CuPt-ordered InGaAs2 (space group R3m) by PET-OMat-S (machine-learned potential) => unit-cell volume (hexagonal axes) 321.3 Å³, number of formula units Z 3
Ti2V10W3Ag5 (space group P4/mmm) by r²SCAN => unit-cell volume (20 atoms) 301.4 Å³
Hf2Zr4Sn2Ge (space group Amm2) by PBEsol => unit-cell volume 380.7 Å³, number of atoms in the cell 18
InSn2Te3 (space group P-3m1) by r²SCAN+rVV10 => unit-cell volume (Z = 1) 185.3 Å³, volume per atom 30.89 Å³
Ti5Mn4Al (space group P4/mmm) by PBEsol => unit-cell volume 133.7 Å³, number of formula units Z 1, volume per atom 13.37 Å³
TiCoPtAl (space group I-4m2) by r²SCAN+rVV10 => unit-cell volume (Z = 2) 107.6 Å³
Nb2Ta5 (space group R-3m) by PBEsol => unit-cell volume (hexagonal axes) 369.9 Å³, number of formula units Z 3, volume per atom 17.62 Å³
ZnSnN2 (space group Pm) by r²SCAN => unit-cell volume 217.9 Å³, number of atoms in the cell 16
La2SnO2S3 (space group Pnma) by r²SCAN+rVV10 => unit-cell volume (32 atoms) 654.1 Å³
IrSb3 (space group Im-3) by PBE => unit-cell volume (Z = 8) 828.8 Å³
AlB2N2P (space group Imm2) by HSE06 => unit-cell volume 107.2 Å³, number of formula units Z 2, volume per atom 8.931 Å³
NiFe2F8 (space group C2/m) by r²SCAN+U => unit-cell volume 273.5 Å³, number of formula units Z 2, volume per atom 12.43 Å³
RbC2O2 (space group C2/m) by LDA (remark: doubtful: it relaxed to a cell whose proportions differ from the given one's by over 8%) => unit-cell volume (20 atoms) 300.6 Å³, volume per atom 15.03 Å³
PbGeC2 (space group P-4m2) by PBEsol => unit-cell volume 59.08 Å³, number of formula units Z 1, volume per atom 14.77 Å³
Rb2NaScAt6 (space group Fm-3m) by r²SCAN+rVV10 => unit-cell volume 1798 Å³, number of atoms in the cell 40
Si by rVV10 => unit-cell volume (8 atoms) 165.5 Å³